r2SCAN with HSE06 band edges predicts that a Ga-site vacancy in triclinic Ag2 Cd1 Ga2 S8 Zn3 (P1, triclinic) (Wyck. 1a, frac. coords. 0.49 0.34 1.0) has an unpaired-electron count n_unp at a net charge of +2 of 1, an unpaired-electron count n_unp at a net charge of +1 of 0.00, an unpaired-electron count n_unp at a net charge of 0 of 1, an unpaired-electron count n_unp at a net charge of -1 of 0.00, an unpaired-electron count n_unp at a net charge of -2 of 1 and an unpaired-electron count n_unp at a net charge of -3 of 0.00.